Simulation summary

compound, space group, system, theory, result
P2/c LuTaO4(11-1)/Pnnm CaBr2(100) heterointerface, -, -, r2SCAN+rVV10 with HSE06 band edges, valence offset (film less substrate) -1.08 eV; conduction offset (film less substrate) -1.26 eV
Ru2NiBaO8, C2/m, -, r2SCAN+U, shear modulus 18.3 GPa; Young's modulus 47.7 GPa; Poisson ratio 0.31; density 4.73 g/cm³; hydrostatic bulk modulus 32.9 GPa; universal anisotropy index 4.4
(001)-oriented CaB2C6 surface, Cmcm, -, r2SCAN meta-GGA, surface energy 0.97 J/m2
HgCu2GeS2Te2, C2, "+2% biaxial strain in the (010) plane, other dimensions held", GGA-PBEsol, lowest optical phonon at the zone centre (negative if imaginary) 40.74 cm⁻¹